Simulation summary

formula; method; smallest cross-interface atomic separation [angstrom]; interface dipole [eV]
I4/mmm Pt2Si(112) on Fm-3m SrO(100); r2SCAN+rVV10; 1.66; 2.05